Simulation summary

RuRh3Al4 (Pmmm)
functional: r2SCAN
formation energy: -1.10 eV/atom

CrRuSbO6 (P42nm)
functional: r²SCAN+U
formation energy: -1.75 eV/atom

MoNiB2 (P21/m)
functional: r2SCAN
formation energy: -0.36 eV/atom

Ca7CoN6 (Pbcn)
functional: r2SCAN
formation energy: -0.83 eV/atom

BiNiO3 (R-3c)
functional: RPA@r²SCAN
formation energy: -1.04 eV/atom

Ti2Al5 (R-3m)
functional: MACE-MPA-0 (machine-learned potential)
formation energy: -0.07 eV/atom

CaPtCuSi2 (I-4m2)
functional: PET-OMat-S (machine-learned potential)
formation energy: -0.67 eV/atom

VTa4NbC6 (P3m1)
functional: HSE06
remark: doubtful: it includes the strain energy of another functional's geometry
formation energy: -0.68 eV/atom